Computed values

Zn2PdHf (F-43m, #216) was studied in TM, where its density of states within about 0.2 eV of the Fermi energy equals 0.389 states/eV per atom and its average vF equals 4.786 10⁵ m/s.

Within DFT-HSE06, CuPtNb2 (I4/mmm, #139) is found to have a density of states within about 0.2 eV of the Fermi energy of 0.493 states/eV per atom and an average vF of 6.972 10⁵ m/s.

AgW (Pm-3m, #221) (at 12 GPa) was studied in r2SCAN+SOC, where its density of states within about 0.2 eV of the Fermi energy equals 1.118 states/eV per atom and its average vF equals 3.820 10⁵ m/s.

Zn3CuHf4 (P4/mmm, #123) was studied in r2SCAN+D3(BJ), where its density of states within about 0.2 eV of the Fermi energy equals 0.744 states/eV per atom.

Cu7Ge (Fm-3m, #225) was studied in optB88-vdW, where its density of states within about 0.2 eV of the Fermi energy equals 0.266 states/eV per atom.

Within DFT-PBEsol, Bi2Eu3 (P-3m1, #164) is found to have a density of states within about 0.2 eV of the Fermi energy of 3.196 states/eV per atom, a spin polarization near EF of 99.74 %, a Voigt–Reuss–Hill shear modulus of 14.73 GPa, an aggregate Young's modulus Y (VRH) of 38.52 GPa, a single-crystal elastic constant C11 of 56.28 GPa and a single-crystal elastic constant C12 of 30.27 GPa.

Within DFT-HSE06, Pd4Sc2LaMg (11-20) (R-3m, #166) (6.8 Å film) is found to have a density of states within about 0.2 eV of the Fermi energy of 0.467 states/eV per atom.

Within r2SCAN+D3(BJ), Sn2NbS2Se4 (P3m1, #156) is found to have a density of states within about 0.2 eV of the Fermi energy of 0.543 states/eV per atom.

Within r2SCAN+D3(BJ), AuPtMg2Ba (1 0 0) (I4mm, #107) (6.6 Å film) (remark: doubtful) is found to have a density of states within about 0.2 eV of the Fermi energy of 0.283 states/eV per atom.

Within r2SCAN+SOC, In2PdSr2 (0 1 0) (C2/m, #12) (8.8 Å film) is found to have a density of states within about 0.2 eV of the Fermi energy of 0.625 states/eV per atom.

A (001)-oriented film of TiPSe (about 12 Å thick (on the ordered crystal's own axes)) was studied in DFT-PBEsol, where its density of states within about 0.2 eV of the Fermi energy equals 0.449 states/eV per atom.

GaAlTl2S4 (I-42m, #121) was studied in DFT (LDA), where its density of states within about 0.2 eV of the Fermi energy equals 0.115 states/eV per atom.

Cu3Au-type Pt3Hf (-0.75% biaxial strain in the (001) plane) was studied in DFT-PBEsol, where its density of states within about 0.2 eV of the Fermi energy equals 0.064 states/eV per atom, its energy relative to the unstrained structure equals 2.284 meV per atom and its half-trace of the in-plane stress tensor (compression negative) equals -3.122 GPa.

Within DFT-PBEsol, CuPd2Ca2 (1 0 0) (Fdd2, #43) (9.6 Å film) is found to have a density of states within about 0.2 eV of the Fermi energy of 0.371 states/eV per atom.

Within BLYP, TiHfC2 (1 0 0) (Pmmn, #59) (9.5 Å film) is found to have a density of states within about 0.2 eV of the Fermi energy of 0.351 states/eV per atom.

Within optB86b-vdW, Cu7Ti (Fm-3m, #225) is found to have a density of states within about 0.2 eV of the Fermi energy of 0.734 states/eV per atom, a spin polarization near EF of 53.21 % and a largest single-site spin moment (m_max) of 0.494 Bohr magnetons.

Within DFT-r2SCAN, ZnRu2V (P4/mmm, #123) (at 4 GPa) is found to have a density of states within about 0.2 eV of the Fermi energy of 0.630 states/eV per atom and an average vF of 3.755 10⁵ m/s.

GaPd2Zr (Fm-3m, #225) was studied in DFT (LDA), where its density of states within about 0.2 eV of the Fermi energy equals 0.655 states/eV per atom and its average vF equals 4.069 10⁵ m/s.

Cr3Si (Pm-3n, #223) (+1% biaxial strain in the (001) plane) was studied in SCAN, where its density of states within about 0.2 eV of the Fermi energy equals 0.648 states/eV per atom, its energy relative to the unstrained structure equals 3.665 meV per atom and its half-trace of the in-plane stress tensor (compression negative) equals 5.558 GPa.

IrAl (Pm) (on the lattice of AgAl) was studied in DFT-PBEsol (remark: doubtful: the average over energy may be far from the value at the Fermi level itself, and can even change the other way), where its density of states within about 0.2 eV of the Fermi energy equals 0.401 states/eV per atom.

Sn2NiAuBa (P4/nmm, #129) was studied in DFT (LDA) (remark: doubtful), where its density of states within about 0.2 eV of the Fermi energy equals 0.531 states/eV per atom.

Mn4Co2GaSi (P-4m2) (+2.4% biaxial strain in the (001) plane) was studied in DFT-r2SCAN (remark: doubtful: the run may have ended in a false, metastable or unconverged electronic or spin state), where its density of states within about 0.2 eV of the Fermi energy equals 0.728 states/eV per atom, its spin polarization near EF equals -16.28 % and its largest single-site spin moment (m_max) equals 2.995 Bohr magnetons.

AgZn (R-3m, #166) (on the lattice of AuAg) was studied in DFT-HSE06, where its density of states within about 0.2 eV of the Fermi energy equals 0.252 states/eV per atom and its average vF equals 13.59 10⁵ m/s.

Within DFT (LDA), InPdMg5 (P4/mmm, #123) is found to have a density of states within about 0.2 eV of the Fermi energy of 0.339 states/eV per atom.